Compound; Functional; Remark; Kubo-Greenwood resistivity at 300 K [μΩ cm]
amorphous Ni63Si28Cu9; r2SCAN; "a learned potential made the glass; some cells are partly ordered"; 117
a-Cu0.69Hf0.31; r2SCAN; a learned potential made the glass; 165
a-W0.58B0.37Ta0.05; r2SCAN; a learned potential made the glass; 170